r2SCAN gives InLuS2 (R-3m) a total magnetic moment per formula unit of 0.00 μB.
r2SCAN gives Bi4Ge5O18Rh (Pm) (remark: the magnetic order is undecided) a total magnetic moment per formula unit of 1.00 μB.